Computed values

Within HSE06+D3(BJ), Hf2Sn3Te10 [P-3m1] (-1% biaxial strain in the (0001) plane) is found to have a DOS within ~0.4 eV of EF of 0.191 states/eV per atom.

AsCu2GaSe4 [I-42m] was studied in PET-OMat-S (machine-learned potential), where its V/N equals 24 A^3/atom.

Within r²SCAN, Mg2O4Pb [Fd-3m] is found to have a density of 6.37 g/cm³, a formation energy with respect to competing phases of -1 meV per atom and a cohesive energy (E_coh) of 4.64 eV per atom.

Holes in O3SrTi [P4mm] was studied in r2SCAN + SOC, where its thermoelectric power at room temperature and a carrier density of 1e+18 cm⁻³ equals 672 uV/K, its thermoelectric power at room temperature and a carrier density of 1e+19 cm⁻³ equals 475 uV/K, its thermoelectric power at room temperature and a carrier density of 1e+20 cm⁻³ equals 289 uV/K and its thermoelectric power at room temperature and a carrier density of 1e+21 cm⁻³ equals 140 uV/K.